compound & space group & system & functional & remark & result & measured \\
\hline
BaIrAgGe & P4/nmm & - & r²SCAN & - & reflection dip wavelength λ$_{dip}$ 420 nm; dip reflectivity R$_{dip}$ 30 % & - \\
Ni$_3$Au$_3$Sn$_2$ & Pm & -0.8% biaxial strain in the (001) plane & r²SCAN & - & longest Sn–X distance (X = first-shell neighbor) 3.134 Å; (001) out-of-plane strain 1.421 % & - \\
RuIr$_4$Ni & Amm2 & on the lattice of RuCo4Ni & GGA-PBEsol & - & mean nearest-neighbour distance 2.454 Å; ⟨d$_{NN}$⟩ (Ir site, 12-fold coordination) 2.490 Å & - \\
VNi$_{12}$Ge$_3$ & P4/mmm & - & r²SCAN & - & CIELAB lightness L* 86; a* value -1; b* 6; chroma in the CIE L*a*b* colour space 6 & - \\
orthorhombic MnAl$_6$ & - & - & r²SCAN & - & shear modulus 69.1 GPa; Young's modulus 165 GPa; negative ratio of transverse to axial strain 0.20; crystallographic density D$_x$ 3.39 g cm⁻³; B 90.9 GPa; universal anisotropy 0.25 & density = 3.307 g/cm³ (X-ray) \\
HfPTe & Immm & - & r²SCAN & - & σ$_{abs}$/V for a small spherical nanoparticle in water at λ = 400–700 nm 9.1 μm²/μm³; σ$_{abs}$/V for a small spherical nanoparticle in water at λ = 700–1350 nm 4.4 μm²/μm³ & - \\
Pr$_3$Si$_6$N$_{11}$ & P4bm & - & r²SCAN & 4f levels left out & dE_g/dP 2.1 meV/GPa; calculated dE_g/d ln V -0.35 eV; calculated dE_g^dir/d ln V -0.35 eV; B 162 GPa & - \\
C$_3$H$_6$KNO$_5$ & P2$_1$/c & - & r2SCAN+rVV10 & - & effective mass of holes at 6° to the a-axis 2.3 m_e; effective mass of holes at 6° to the ab-plane normal 27 m_e & - \\
V5C2 & C2/m & (041) surface & r²SCAN & - & work function φ 3.69 eV & - \\
corundum (aluminum(III) oxide) & - & lanthanum substituting for aluminum complexed with magnesium substituting for aluminum & HSE & - & E$_{bind}$ (E$_F$ at the VBM, positive means attraction) 0.35 eV; E$_{bind}$ (E$_F$ at midgap, positive means attraction) 0.07 eV; E$_{bind}$ (E$_F$ at the CBM, positive means attraction) 0.07 eV; E$_{bind}$ (neutral defects, positive means attraction) 0.87 eV & - \\
C6H2F4O2 & P21/c & +1% biaxial strain in the (010) plane & r2SCAN+D3(BJ) & - & longest F–X distance (X = first-shell neighbor) 1.340 Å; (010) out-of-plane strain -1.305 % & - \\
Au2InSb & Pm & - & PET-OMat-S (machine-learned potential) & doubtful: it relaxed to a cell whose proportions differ from the given one's by over 8% & volume 22.8 Å3/atom & - \\
Cr$_2$TiO$_4$ & I4$_1$/amd & - & r²SCAN & - & average spin moment per Cr atom including induced moments 3.87 Bohr magnetons & - \\
ScAmSe3 & Cmcm & - & r²SCAN & - & magnetic moment at the Am site 6.06 Bohr magnetons & - \\
In$_5$SnSb$_3$Te & P1 & interstitial cadmium atom & a hydrogen-like model (on r2SCAN+rVV10's band mass) & a hydrogen-like estimate & depth of the donor charge transition level from the CBM 0.00 eV; deepest defect level measured from the nearest band edge 0.01 eV & - \\
Sc$_3$RuAl$_2$ & P4/mmm & nickel substituting for ruthenium, 1 in 4 & optB86b-vdW & doubtful: it includes the strain energy of another functional's geometry & substitutional energy 0.44 eV & - \\
MoHg6P13Te & P-3 & - & r2SCAN+rVV10 & - & maximum local moment m$_{max}$ 1.75 Bohr magnetons; saturation magnetization 0.00 T; magnitude of the spin polarization at the Fermi level 0.00 %; magnetic energy difference ΔE = E$_{other}$ − E$_{FM}$ (lowest-energy other order) -6 meV per magnetic atom & - \\
CdGeAs$_2$ (101)/SnF$_3$ (100) heterostructure & - & - & r2SCAN+rVV10 with HSE06 band edges & - & valence-band offset (CdGeAs$_2$ minus SnF$_3$) 2.69 eV; conduction-band offset (CdGeAs$_2$ minus SnF$_3$) -0.83 eV & - \\
Ba$_2$SrBN$_3$ & P4/mmm & - & HSE & - & calculated minimum direct energy gap 1.87 eV; calculated E$_{gap}$ with SO coupling 1.80 eV & - \\
VP2 & C2/m & +0.8% uniaxial strain along [001] & GGA-PBEsol & - & wavenumber of the lowest-lying optical phonon at the Brillouin zone centre (negative if imaginary) 222.2 cm^-1 & - \\
Ca$_6$FeN$_5$ & R3c & - & r²SCAN & - & crystallographic density D$_x$ 2.91 g cm⁻³; decomposition energy (negative if stable) 80 meV/atom; cohesive energy (E$_{coh}$) 4.30 eV/atom; Fermi-level density of states 0.13 per eV per atom & - \\
Ni$_2$Ta$_9$S$_6$ & P$\bar{6}$2m & - & r²SCAN & - & Im ε$_{inter}$ at ħω = 0.5 eV 40; Im ε$_{inter}$ at ħω = 0.75 eV 27; Im ε$_{inter}$ at ħω = 1 eV 23; Im ε$_{inter}$ at ħω = 1.25 eV 24; Im ε$_{inter}$ at ħω = 1.5 eV 22; Im ε$_{inter}$ at ħω = 2 eV 19 & - \\
Hf$_5$CuGe$_3$ & P6$_3$/mcm & - & r²SCAN & - & crystallographic density D$_x$ 12.07 g cm⁻³; decomposition energy (negative if stable) 69 meV/atom; cohesive energy (E$_{coh}$) 5.86 eV/atom; Fermi-level density of states 0.60 per eV per atom & - \\
ZnSiN2 & I-42d & at 10 GPa & GGA-PBEsol & - & volume 9.8 Å3/atom & - \\